Simulation summary

PBE+D3(BJ) predicts that gamma-InSe (R3m) has a unit cell volume (hexagonal axes, Z = 6) of 351.8 Å³.
PBE+U predicts that Li2CuCoO3 (P4_2/mnm) has a unit cell volume (28 atoms) of 287.8 Å³ and a volume per atom of 10.28 Å³.